Calculations on La3YNi4 (Pmm2) with r2SCAN yield a width of hyperbolic range of 0.00 eV and a mean interband ε2 from 800 to 2500 nm of 32.
With r2SCAN, we obtain for Ag5IrLa6 (Cmmm, No. 65) an interband ε2 (0.5 eV) of 73, an interband ε2 (0.75 eV) of 40, an interband ε2 (1 eV) of 22, an interband ε2 (1.25 eV) of 17, an interband ε2 (1.5 eV) of 13 and an interband ε2 (2 eV) of 15.
Calculations on Mg substituting for B complexed with antisite N on the B sublattice in h-boron nitride (P6_3/mmc, No. 194) with HSE06 yield a binding energy (positive if they attract) (Fermi level at mid-gap) of 1.24 eV and a binding energy (positive if they attract) (between neutral defects) of 2.17 eV.
With r²SCAN+rVV10, we obtain for a SrHfO3 (010)/ThOS (001) stack a work of separation of 0.978 J/m², a shortest distance across of 2.67 Å and an interface dipole of -0.0947 eV.
Calculations on Ti3ZrO (Pm-3m) with MACE-MPA-0 (machine-learned potential) yield a volume of 15.3 Å³/atom.
With HSE06, we obtain for NpNiYO6 (P-31c, No. 163) a theoretical band gap of 2.52 eV.
Calculations on ZnTl2Se4 (I-4, No. 82) with r²SCAN+rVV10 yield a theoretical band gap of 0.55 eV.
Calculations on Sn4Zr3Sc2 (P2_1/c, No. 14) with r2SCAN yield a resistivity times mean free path along worst axis of 39.8 ×10⁻¹⁶ Ω m².